First-principles data

Sc8CuGa2 [C2/m] by DFT (r2SCAN) → E_form -0.28 eV per atom
Hg3SeS2 [Cc] by r2SCAN+rVV10 → E_form -0.21 eV per atom
Bi2SiTe5 [P-1] by r2SCAN+rVV10 → E_form -0.20 eV per atom
MgCoAl5 [P4/mmm] by DFT (r2SCAN) → E_form -0.17 eV per atom